{"compound": "PbF2", "space_group": "Fm-3m", "method": "SCAN", "unit-cell volume [Å³]": 200.1, "number of formula units Z": 4}
{"compound": "orthorhombic Ta3Mo5", "space_group": "Imm2", "method": "EAM (force field)", "unit-cell volume (16 atoms) [Å³]": 262.6}